* CaY6Li [P-6m2]: DFT (PBE) volume of the conventional unit cell 258.4 Å³, number of formula units Z 1, volume per atom 32.30 Å³
* HfTiO2S2 [#65]: PBE+U unit cell volume 190.8 Å³, number of formula units Z 2